Computed values

InCr2BS6 (space group No. 33)
functional: r2SCAN+rVV10
total magnetic moment: 0.00 μB per formula unit

YZrNi2P2 (space group No. 164)
functional: r2SCAN
magnetic moment per formula unit: 0.00 μB

NaNiGa2Al4 (space group No. 123)
functional: PBEsol
total spin moment: 0.00 μB/formula unit

SrCaHfIrO6 (space group No. 82)
functional: PBE
remark: another spin order may be lower
magnetic moment per formula unit: 0.95 μB

Sr2La2O5 (space group No. 63)
functional: HSE06
net magnetic moment: 0.00 μB per formula unit

AgInSb2 (space group No. 131)
functional: r2SCAN
total magnetic moment per formula unit: 0.00 μB

VIrSe4 (space group C2/m)
functional: r2SCAN+rVV10
remark: another spin order may be lower
total magnetic moment: 0.92 μB/formula unit

Li2Ag2Al (space group R-3m)
functional: r2SCAN
magnetic moment per formula unit: 0.00 μB

bismuth cuprate (space group No. 130)
functional: r2SCAN+rVV10
net magnetic moment: 0.00 μB per formula unit

Rb2PaNp2Se6 (space group No. 12)
functional: r2SCAN+rVV10
total spin moment: 9.00 μB/formula unit

Mo13O33 (space group No. 5)
functional: HSE06
magnetic moment per formula unit: 0.00 μB

Mn4Co3Pt (space group No. 123)
functional: r2SCAN
remark: another spin order may be lower
magnetic moment: 17.12 μB per formula unit

LaSc2O4 (space group No. 63)
functional: r2SCAN
net moment per formula unit: 0.00 μB

CoNiAl2 (space group No. 10)
functional: PBEsol
remark: another spin order may be lower
total spin moment: 0.64 μB per formula unit

Cu3PdSbSe5 (space group No. 156)
functional: r2SCAN+rVV10
total magnetic moment: 0.00 μB/formula unit

Zr3RhIr2Sn3 (space group No. 189)
functional: r2SCAN
total magnetic moment: 0.00 μB/formula unit

NbCo2Pt (space group No. 139)
functional: r2SCAN
net magnetic moment: 0.00 μB/formula unit

Cu2MgO4 (space group No. 88)
functional: HSE06
magnetic moment per formula unit: 0.00 μB

BaCeFe2O6 (space group No. 123)
functional: r2SCAN
remark: doubtful; another spin order may be lower
magnetic moment: 9.08 μB per formula unit

ReRuFeAl (space group No. 216)
functional: LDA
remark: another spin order may be lower
magnetic moment: 1.51 μB per formula unit

Fe2GaAl (space group No. 139)
functional: r2SCAN
net magnetic moment: 0.00 μB/formula unit

Y5Zr3N8 (space group No. 166)
functional: r2SCAN
net magnetic moment: 0.00 μB/formula unit

Ba6N3HBr2 (space group No. 164)
functional: r2SCAN+rVV10
total magnetic moment per formula unit: 0.00 μB

YCoH4 (space group No. 63)
functional: r2SCAN
magnetic moment: 0.00 μB per formula unit